Calculated properties

O4 Si1 Ti1 [I4$_{1}$md, tetragonal] | LDA+U (remark: doubtful: the cell and its end members may not have kept one structure) | energy of mixing from TiO2 and SiO2 in the P42/mnm structure 78.15 meV/atom